DFT results

Ga1 I3 O9 (P6_3, hexagonal) by r2SCAN => vib. free energy (50 K) 66 meV/atom, vib. free energy (100 K) 63 meV/atom, vib. free energy (200 K) 52 meV/atom, vib. free energy (298 K) 32 meV/atom, vib. free energy (600 K) -63 meV/atom, vib. free energy (1000 K) -244 meV/atom
Ag1 Au2 In1 (Pmmn, orthorhombic) by r2SCAN => C11 160 GPa, C12 103 GPa, C13 95.2 GPa, C22 111 GPa, C23 109 GPa, C33 145 GPa